First-principles data

We ran r2SCAN+U on brownmillerite-type Ca2Cr2O5 and found that its separation of the two highest valence bands in the VBM spin channel is 0.00 eV.
When V4ZnAl [P4/mmm, tetragonal] is calculated with r²SCAN, the unsigned quadrupole coupling constant (QCC) of Al is 5.32 MHz and the highest zero-field quadrupole resonance frequency of the Al nuclei is 1.60 MHz.
When In on the Cd site in Cd2ZnS3 [Imm2, orthorhombic] (in the growth that favours it most) is calculated with r2SCAN with HSE06 band edges, the E_form at the VBM (q = +1) is -1.65 eV and the E_form at the VBM (q = 0) is 0.68 eV.
We ran r²SCAN on RhIn3 [Pnma, orthorhombic] and found that its V/N is 21 Å3/atom.
When Ca2Co3As4 [P4mm, tetragonal] is calculated with PBEsol, the average DOS within approximately ±0.2 eV of the Fermi level is 0.499 states/eV per atom, the spin polarization P close to the Fermi level is 26.63 % and the max. atomic spin moment m_s is 0.424 μ_B.
When La4GaSi3 [Pmm2, orthorhombic] is calculated with r²SCAN (remark: metallic, and in good metals electrons carry most of the heat), the bulk/shear modulus ratio is 1.52, the longitudinal sound velocity is 4.65 km s⁻¹, the shear-wave speed c_s is 2.75 km s⁻¹, the mean sound speed is 3.05 km s⁻¹, the Debye temperature θ_D is 305 K and the theoretical minimum κ_L is 0.64 W/m·K.
We ran r²SCAN on TiSi3 [Cmcm, orthorhombic] and found that its V/N is 16 Å3/atom.
When Bi3RuO7 [C2221, orthorhombic] is calculated with r²SCAN, the asymptotic Curie temperature is -473 K.
When As on the P site in Li3P7 [P212121, orthorhombic] (site 4a at 0.03 0.93 0.23) is calculated with r2SCAN with HSE06 band edges (remark: further charges may be stable), the zero-phonon energy for hole capture at a centre of charge -2 is 2.16 eV, the Franck-Condon shift d_FC for capture of a hole by a center of charge -2 is 0.48 eV, the avg. phonon energy (h⁺ capture at q = -2) is 30 meV, the Huang–Rhys factor S (lower bound, hole capture, q = -2) is 16.1, the classical NMP hole-capture barrier (initial charge state -2) is 1.47 eV and the PL peak position for radiative hole capture by the -2 charge state is 1.68 eV.
We ran r²SCAN on the (110) surface plane of FrInO2 [I-42d, tetragonal] (6.7 Å film) and found that its calculated electronic band gap is 1.7 eV.
When an atomically thin sheet of AlB2N3 [P63/mcm, hexagonal] (2 layers) is calculated with rVV10, the energy of cleavage is 0.4 J m-2.
We ran HSE06 + SOC on n-type carriers in CdAsP [I212121, orthorhombic] and found that its Seebeck coefficient at 300 K and a carrier concentration of 1e+18 cm⁻³ is -374 μV/K, its Seebeck coefficient at 300 K and a carrier concentration of 1e+19 cm⁻³ is -188 μV/K and its Seebeck coefficient at 300 K and a carrier concentration of 1e+20 cm⁻³ is -70 μV/K.
We ran Boltzmann equation in PET-MAD, on a structure that the potential relaxed and DFT didn't on TaVO5 [Pmn21, orthorhombic] (temperature: 300) and found that its direction-averaged lattice thermal conductivity at 300 K from the phonon BTE with a machine-learning interatomic potential is 4.35 W/m·K, its phonon thermal conductivity in the direction of highest conductivity at 300 K from Boltzmann transport calculations with an ML potential is 5.73 W/m·K, its smallest principal value of the MLIP-based BTE lattice thermal conductivity tensor at 300 K is 2.15 W/m·K, its highest-to-lowest directional ratio of lattice thermal conductivity κ_l at 300 K obtained by solving the BTE with a machine learning potential (MLP) is 2.66, its directionally averaged lattice thermal conductivity κ_L of the isotopically pure crystal at 300 K from the phonon BTE with an ML potential is 4.36 W/m·K and its MLIP-predicted mean relative line width of the phonon modes at 300 K from the Peierls-Boltzmann equation is 4.39 %.
We ran rVV10 on HfTiSe2Te2 [P3m1] (+2% biaxial strain in the (0001) plane, other dimensions held) and found that its lowest zone-center optical phonon frequency (negative if imaginary) is 19.97 cm⁻¹.
When Ru interstitial migration in tetragonal SrTiO3 (charge state +1, unpaired electrons: 1) is calculated with RPA+ on r2SCAN's orbitals (remark: The search reached its limit of time before it had tried every likely hop, so a lower path is likelier than usual; The lowest form's or the saddle's largest moves, in the smaller cell and then in HSE06, add up to over 0.8 Å, so HSE06's value is less sure; r2SCAN's gap at that k-point is only 0.22 eV in one structure, and the RPA is unsure at small gaps; r2SCAN's own value at that k-point differs by 0.49 eV from that with the cell's usual sampling, so the defect's levels disperse or its state differs; The program warned of lost_moment; this method missed its lab check), the barrier to long-range migration in 3D is 1.83 eV.
When PbS(110) [Fm-3m] grown on Bi2Sn2O7(110) [Fd-3m] is calculated with r2SCAN+rVV10, the work of interfacial separation is 0.42 J m-2, the minimum atom–atom distance between film and substrate is 2.29 Å and the dipole-induced potential shift at the interface is 0.21 eV.
When Cu3Mn(PO4)4 [Pm, monoclinic] is calculated with r2SCAN+U, the 2p-projected electron count per O site in the occupied bands is 5.0 and the centroid of the occupied O 2p PDOS (E_VBM = 0) is -3.18 eV.
We ran r²SCAN on Ca3Rh8B6 [Fmmm, orthorhombic] and found that its plasma frequency ω_p is 3.4 eV, its root-mean-square Fermi velocity is 0.46 ×10⁶ m/s, its spin-summed density of states at the Fermi energy is 0.27 per eV per atom, its electron–phonon coupling constant λ is 0.34, its λ_tr is 0.30 and its phonon energy at which the cumulative transport electron-phonon coupling reaches half its total is 21 meV.
We ran r2SCAN + SOC on n-type carriers in YWC2 [Pnma, orthorhombic] (remark: The undoped crystal's own electrons and holes change the coefficient by 10 μV/K or more up to 10²¹ per cm³ at 300 K, up to 10²¹ at 600 K and up to 10²¹ at 900 K, and the second set's often at heavier doping and lower temperature too. Those values, of which some even have their sign reversed, hang on the overlap, and on giving electrons and holes the same relaxation time. r2SCAN can close a real gap. HSE06 gives these bands no gap) and found that its Seebeck coefficient at 300 K and a carrier concentration of 1e+20 cm⁻³ is -1 μV/K and its Seebeck coefficient at 300 K and a carrier concentration of 1e+21 cm⁻³ is 1 μV/K.
We ran r2SCAN + SOC on n-type carriers in kermesite (Sb2OS2) and found that its peak thermoelectric power factor per relaxation time at 300 K is 11 ×10¹⁰ W/(m K² s), its peak thermoelectric power factor per relaxation time at 600 K is 23 ×10¹⁰ W/(m K² s) and its peak thermoelectric power factor per relaxation time at 900 K is 32 ×10¹⁰ W/(m K² s).
When Zn2SiO4-III [Pnma] is calculated with G0W0 with spin-orbit coupling, the calculated electronic band gap is 5.8 eV. Measurements on Zn2SiO4 (willemite, R-3) find a band gap of 5.4 eV.
When Ti3VC2 [Imma, orthorhombic] is calculated with r²SCAN, the C44 is 88.5 GPa, the C55 is 117 GPa and the C66 is 112 GPa.
We ran r2SCAN+rVV10 shifted to the HSE06 gap on HgCd4S5 [R3m] and found that its real part of the refractive index at 589 nm with the electric field perpendicular to c is 2.52 and its refractive index for 589 nm light polarised parallel to the c-axis is 2.59.
When ScSeS [P-1, triclinic] is calculated with r²SCAN, the vib. free energy (50 K) is 35 meV/atom, the vib. free energy (100 K) is 31 meV/atom, the vib. free energy (200 K) is 14 meV/atom, the vib. free energy (298 K) is -14 meV/atom, the vib. free energy (600 K) is -141 meV/atom and the vib. free energy (1000 K) is -369 meV/atom.